r2SCAN gives WPdAu (space group #62) a total spin moment of 0.00 μB per formula unit.
mBEEF gives Na$_{2}$InRhCl$_{6}$ (space group #146) (remark: another spin order may be lower) a net moment of 2.0 μB/formula unit.
HSE06 gives Ir$_{3}$Co (space group #44) a magnetic moment of 2.91 μB/formula unit.
rMS-RPBEl gives MoRuNiAl (space group F-43m) (remark: another spin order may be lower) a net moment per formula unit of 1.18 μB.
r2SCAN+rVV10 predicts that zinc indium sulfide (ZnIn$_{2}$S$_{4}$) (space group #160) has a net magnetic moment of 0.00 μB per formula unit.
HSEsol gives Mg$_{3}$HgTe$_{4}$ (space group #215) a net moment of 0.00 μB/formula unit.
BEEF-vdW gives Fe3Cu (space group P63/mmc) (remark: another spin order may be lower) a total spin moment of 5.70 μB/formula unit.
r2SCAN+rVV10 gives C16H11MnN4O3 (space group P-1) a magnetic moment per formula unit of 0.00 μB.